Calculated properties

FeB2 (Pmmn)
functional: PET-OMat-S (machine-learned potential)
volume of the conventional unit cell (6 atoms): 45.54 Å³

Ca$_8$Mn$_{15}$NiSb$_{16}$ (Cm)
functional: r2SCAN+rVV10
volume of the conventional unit cell (Z = 2): 2049 Å³

CCr$_2$HfN$_2$ (I4/mmm)
functional: GGA-PBEsol
remark: not the ground state
volume of the conventional unit cell (12 atoms): 118.8 Å³
volume per atom: 9.900 Å³

Na3PO2S2 (Pca21)
functional: r2SCAN+rVV10
volume of the conventional unit cell (32 atoms): 560.6 Å³
volume per atom: 17.52 Å³

Bi3SbBrCl3 (C2/m)
functional: r2SCAN+rVV10
volume of the conventional unit cell (Z = 4): 1009 Å³

AsMg$_{14}$Si (Amm2)
functional: SevenNet-l3i5 (machine-learned potential)
volume of the conventional unit cell: 701.9 Å³
number of atoms in the cell: 32
volume per atom: 21.93 Å³

AmCoCsS$_3$ (Cmcm)
functional: r2SCAN+rVV10
volume of the conventional unit cell: 638.9 Å³
number of atoms in the cell: 24

Ti2SbP (P63/mmc)
functional: HSE06
volume of the conventional unit cell: 140.9 Å³
number of formula units Z: 2

CaF$_6$Ti (R$\bar{3}$m)
functional: r²SCAN
volume of the conventional unit cell (hexagonal axes, Z = 3): 288.4 Å³

L12 Pt$_3$Sn (Pm$\bar{3}$m)
functional: GGA-PBEsol
volume of the conventional unit cell: 64.31 Å³
number of formula units Z: 1
volume per atom: 16.08 Å³

GaIn$_3$S$_6$ (R3)
functional: vdW-DF-cx
volume of the conventional unit cell (hexagonal axes, 30 atoms): 647.6 Å³

F$_2$Zn (Fm$\bar{3}$m)
functional: GGA-PBEsol
volume of the conventional unit cell: 124.2 Å³
number of formula units Z: 4

Cu$_2$MgRuY$_4$ (R$\bar{3}$m)
functional: r²SCAN
volume of the conventional unit cell (hexagonal axes, 24 atoms): 529.4 Å³
volume per atom: 22.06 Å³

Ga$_5$InN$_6$ (Cm)
functional: r²SCAN
volume of the conventional unit cell: 288.4 Å³
number of atoms in the cell: 24
volume per atom: 12.02 Å³

Rh$_3$Th (Pm$\bar{3}$m)
functional: MACE-MPA-0 (a learned potential that was trained on PBE), at its own relaxed structure and not DFT's
volume of the conventional unit cell: 70.92 Å³
number of atoms in the cell: 4
volume per atom: 17.73 Å³

BiCu$_2$InSn (C2/m)
functional: GGA-PBEsol
volume of the conventional unit cell: 426.0 Å³
number of atoms in the cell: 20